{"compound": "W2Si3O12", "space_group": "R-3c, no. 167", "method": "DFT-r2SCAN", "unit-cell volume (hexagonal axes, 102 atoms) [Å³]": 1464}
{"compound": "InAg2Ti", "space_group": "Fm-3m, no. 225", "method": "r2SCAN-L", "unit-cell volume [Å³]": 291.8, "number of atoms in the cell": 16}
{"compound": "W2NbS4", "space_group": "C2/m, no. 12", "method": "PET-OMat-S (machine-learned potential)", "unit-cell volume (14 atoms) [Å³]": 234.8}
{"compound": "Ca6InGaO2", "space_group": "Fm-3m", "method": "N12", "unit-cell volume [Å³]": 871.6, "number of formula units Z": 4, "volume per atom [Å³]": 21.79}
{"compound": "Ag2FeSbO6", "space_group": "P21/c", "method": "r2SCAN+U", "unit-cell volume (Z = 2) [Å³]": 231.2}
{"compound": "SrY3Zn2", "space_group": "P4/mmm", "method": "DFT-PBEsol", "unit-cell volume [Å³]": 163.8, "number of formula units Z": 1, "volume per atom [Å³]": 27.30}
{"compound": "Al4Ni3Pt", "space_group": "P4/mmm, no. 123", "method": "DFT-PBEsol", "unit-cell volume (8 atoms) [Å³]": 99.15, "volume per atom [Å³]": 12.39}
{"compound": "C49-titanium disilicide", "method": "DFT-HSE06", "unit-cell volume (Z = 4) [Å³]": 168.1, "volume per atom [Å³]": 14.00}
{"compound": "Nb2Ti", "space_group": "Cmcm, no. 63", "method": "PET-OMat-S (machine-learned potential)", "unit-cell volume (12 atoms) [Å³]": 214.8}
{"compound": "YbFeIn5", "space_group": "P4/mmm", "method": "DFT-r2SCAN", "remark": "not the ground state; doubtful", "unit-cell volume (7 atoms) [Å³]": 160.6}
{"compound": "In3As4F9", "space_group": "R-3m, no. 166", "method": "r2SCAN+rVV10", "unit-cell volume (hexagonal axes, Z = 6) [Å³]": 2073}
{"compound": "SnCdGeAsP", "space_group": "P1, no. 1", "method": "DFT-r2SCAN", "unit-cell volume (Z = 1) [Å³]": 120.7}
{"compound": "In2AuRb", "space_group": "Cmcm, no. 63", "method": "r2SCAN+rVV10", "unit-cell volume [Å³]": 474.1, "number of atoms in the cell": 16, "volume per atom [Å³]": 29.63}
{"compound": "FePt3Ga", "space_group": "C2/c", "method": "DFT-PBEsol", "unit-cell volume (20 atoms) [Å³]": 285.2}
{"compound": "Ni4YCsAs4", "space_group": "C2/m, no. 12", "method": "DFT (LDA)", "unit-cell volume [Å³]": 381.2, "number of formula units Z": 2}
{"compound": "Ti2InAl", "space_group": "P4/mmm", "method": "DFT-r2SCAN", "unit-cell volume (4 atoms) [Å³]": 69.94}
{"compound": "Al4SbAs3", "space_group": "P21", "method": "MS1", "unit-cell volume [Å³]": 362.2, "number of formula units Z": 2, "volume per atom [Å³]": 22.63}
{"compound": "MgCsSbBr6", "space_group": "P312, no. 149", "method": "DFT-PBEsol", "unit-cell volume (9 atoms) [Å³]": 348.4}
{"compound": "ZnAg4Gd", "space_group": "F-43m, no. 216", "method": "DFT-r2SCAN", "unit-cell volume [Å³]": 468.2, "number of atoms in the cell": 24}
{"compound": "diamond cubic tin", "method": "DFT (LDA)", "unit-cell volume (8 atoms) [Å³]": 263.7}
{"compound": "FeCoO3", "space_group": "R3c, no. 161", "method": "SevenNet-0 (machine-learned potential)", "unit-cell volume (hexagonal axes, 30 atoms) [Å³]": 299.9}
{"compound": "Sn2AuInCu2", "space_group": "P-4m2, no. 115", "method": "r2SCAN+rVV10", "unit-cell volume (Z = 1) [Å³]": 118.5, "volume per atom [Å³]": 19.75}
{"compound": "Mo3Se4TeS", "space_group": "Cm, no. 8", "method": "rVV10", "unit-cell volume [Å³]": 400.7, "number of atoms in the cell": 18, "volume per atom [Å³]": 22.26}
{"compound": "GaInPd2", "space_group": "P63/mmc, no. 194", "method": "PET-OMAD-S (machine-learned potential)", "unit-cell volume [Å³]": 134.2, "number of formula units Z": 2, "volume per atom [Å³]": 16.77}
{"compound": "Cd3SnTe4", "space_group": "I-42m, no. 121", "method": "DFT (LDA)", "unit-cell volume [Å³]": 561.6, "number of atoms in the cell": 16}
{"compound": "elemental silver (Ag)", "method": "DFT-PBE", "unit-cell volume (4 atoms) [Å³]": 70.99}
{"compound": "La2Rh2Sb", "space_group": "P4/mbm", "method": "DFT-r2SCAN", "unit-cell volume (10 atoms) [Å³]": 232.5}
{"compound": "RuUSb", "space_group": "P-62m, no. 189", "method": "DFT-r2SCAN", "unit-cell volume [Å³]": 190.1, "number of atoms in the cell": 9, "volume per atom [Å³]": 21.12}
{"compound": "NbCu2TlS4", "space_group": "Ama2, no. 40", "method": "r2SCAN+rVV10", "unit-cell volume [Å³]": 718.4, "number of formula units Z": 4, "volume per atom [Å³]": 22.45}
{"compound": "Ga3Al3P2Bi4", "space_group": "P3m1", "method": "PET-MAD-S 1.6 (machine-learned potential)", "unit-cell volume [Å³]": 336.2, "number of formula units Z": 1, "volume per atom [Å³]": 28.02}
{"compound": "Ga7As5Sb2", "space_group": "I-4m2, no. 119", "method": "DFT-PBEsol", "unit-cell volume (Z = 2) [Å³]": 679.8}
{"compound": "AlNbN2", "space_group": "P3m1, no. 156", "method": "PET-OMAD-S (machine-learned potential)", "unit-cell volume [Å³]": 46.76, "number of atoms in the cell": 4}